Simulation summary

According to DFT (r2SCAN), tetragonal BaAg2GeAs (I4mm) has a Vzz(Ba) of 2.08 ×10²¹ V/m², a Ba quadrupolar asymmetry parameter ηQ of 0.00, a magnitude of e²qQ/h at the Ba site of 11.9 MHz, a frequency of the uppermost Ba NQR line of 5.95 MHz, a Vzz(Ag) of 1.80 ×10²¹ V/m² and an Ag quadrupolar asymmetry parameter ηQ of 0.10. At the DFT (r2SCAN) level, monoclinic NiPdTe3 (Pm) shows a Vzz(Ni) of 0.91 ×10²¹ V/m², a Ni quadrupolar asymmetry parameter ηQ of 0.57, a magnitude of e²qQ/h at the Ni site of 3.57 MHz, a frequency of the uppermost Ni NQR line of 1.88 MHz, a Vzz(Pd) of -1.24 ×10²¹ V/m² and a Pd quadrupolar asymmetry parameter ηQ of 0.64. At the DFT (r2SCAN) level, ZrRuAl3 (Pm-3m) shows a Vzz(Zr) of 11.9 ×10²¹ V/m², a Zr quadrupolar asymmetry parameter ηQ of 0.00, a magnitude of e²qQ/h at the Zr site of 50.7 MHz, a frequency of the uppermost Zr NQR line of 15.2 MHz, a Vzz(Ru) of 3.36 ×10²¹ V/m² and a Ru quadrupolar asymmetry parameter ηQ of 0.00. According to DFT (r2SCAN), monoclinic Y6GeSe2S3 (C2/m) has a Vzz(Ge) of -0.36 ×10²¹ V/m², a Ge quadrupolar asymmetry parameter ηQ of 0.84, a magnitude of e²qQ/h at the Ge site of 1.71 MHz, a frequency of the uppermost Ge NQR line of 0.268 MHz, a Vzz(Se) of 1.99 ×10²¹ V/m² and a Se quadrupolar asymmetry parameter ηQ of 0.02.